{"formula": "SrAg2Al2", "sg": "I4/mmm", "xc": "DFT-PBEsol", "lowest Γ-point phonon frequency excluding acoustic modes (imaginary reported as negative) [cm^-1]": 41.24, "phonon resistivity ρph perpendicular to c at room temperature [μΩ·cm]": 25.80, "phonon-limited electrical resistivity ρc at room temperature [μΩ·cm]": 21.54, "electron-phonon interaction constant lambda": 0.638, "electronic MFP λe (T = 300 K) [nm]": 5.242}